Simulation summary

According to r2SCAN+rVV10 with HSE06 band edges, Ru(0001) (P6_3/mmc)/CdAs2(100) (I4_122) (remark: this method failed a lab check: a barrier's change between two metals on one substrate) has an electron barrier height of -0.138 eV and a hole barrier height of 1.05 eV.